According to r2SCAN meta-GGA, D019 SnFe₃ (P6₃/mmc) has a conventional cell volume of 113.4 Å³, a number of atoms in the cell of 8 and a volume per atom of 14.18 Å³.

At the revPBE+D3(BJ) level, bromargyrite (silver(I) bromide) shows a cell volume V of 186.6 Å³ and a number of atoms in the cell of 8.

According to r2SCAN+D3(BJ), monoclinic PtZrAs₂Cl₂ (P2/m) has a unit cell volume of 130.9 Å³ and a number of formula units Z of 1.

According to r2SCAN+rVV10, rhombohedral SiSF₈ (R3) has a unit cell volume (hexagonal axes) of 428.1 Å³, a number of formula units Z of 3 and a volume per atom of 14.27 Å³.

At the r2SCAN+rVV10 level, NiRhAl2 (I-4m2) shows a volume of the unit cell of 101.8 Å³, a number of formula units Z of 2 and a volume per atom of 12.73 Å³.

According to GFN1-xTB (tight binding), tetragonal Ge₃Si (P4̄m2) has a cell volume of 94.89 Å³ and a number of atoms in the cell of 4.

According to rev-vdW-DF2, tetragonal In₂CaF₄ (I4/mmm) has a unit cell volume (14 atoms) of 245.0 Å³.

According to DFT (PBEsol), CaCuBi (P63/mmc) has a volume of the unit cell (Z = 2) of 144.0 Å³.

According to PET-OMat-S (machine-learned potential), rhombohedral AlMnGd₂O₆ (R3̄) has a unit cell volume (hexagonal axes) of 335.3 Å³, a number of formula units Z of 3 and a volume per atom of 11.18 Å³.

According to DFT (PBE), cubic Zn₂IrLi (Fm3̄m) has a volume of the conventional unit cell (Z = 4) of 220.3 Å³.

At the r2SCAN meta-GGA level, Zn5Se2Te3 (R3m) shows a unit cell volume (hexagonal axes, 30 atoms) of 786.0 Å³.

According to r2SCAN+SOC, cubic Ru₇Ir (Fm3̄m) has a unit-cell volume (32 atoms) of 436.2 Å³.

At the vdW-DF3-opt1 level, tetragonal Ag₂Si (P4/nmm) shows a conventional cell volume of 102.3 Å³ and a number of atoms in the cell of 6.

At the DFT (PBEsol) level, zinc-blende aluminium arsenide shows a conventional cell volume (Z = 4) of 183.7 Å³.

At the r2SCAN meta-GGA level, monoclinic Ta₂Se₃ (P2₁/m) shows a volume of the conventional unit cell (10 atoms) of 203.4 Å³.

According to r2SCAN meta-GGA, GaAlS3 (Cc) has a unit-cell volume (20 atoms) of 438.0 Å³.